Simulation summary

* BaVS3 [Cmc21]: r2SCAN shifted to the HSE06 gap calculated absorption threshold measured from the band-gap energy 0.01 eV, direct optical absorption onset E_onset at 10 μm⁻¹ 2.21 eV, optical absorption coefficient for vertical transitions at a wavelength of 589 nm 2.5 per μm, ideal solar cell efficiency η (thickness L = 0.5 μm, direct absorption) 22.8 %
* PbSrK2O4 [#10]: r2SCAN shifted to the HSE06 gap calculated absorption threshold measured from the band-gap energy 0.24 eV, direct optical absorption onset E_onset at 10 μm⁻¹ 3.49 eV, optical absorption coefficient for vertical transitions at a wavelength of 589 nm 0.00 per μm, ideal solar cell efficiency η (thickness L = 0.5 μm, direct absorption) 9.2 %
* CuCoAs2O7 [P1]: r2SCAN+U shifted to the HSE06 gap calculated absorption threshold measured from the band-gap energy 0.07 eV, direct optical absorption onset E_onset at 10 μm⁻¹ 3.11 eV, optical absorption coefficient for vertical transitions at a wavelength of 589 nm 0.00 per μm, ideal solar cell efficiency η (thickness L = 0.5 μm, direct absorption) 7.6 %
* C16H14BrCuN2O [#2]: r2SCAN+rVV10 shifted to the HSE06 gap calculated absorption threshold measured from the band-gap energy 0.05 eV, direct optical absorption onset E_onset at 10 μm⁻¹ 2.18 eV, optical absorption coefficient for vertical transitions at a wavelength of 589 nm 0.22 per μm, ideal solar cell efficiency η (thickness L = 0.5 μm, direct absorption) 18.9 %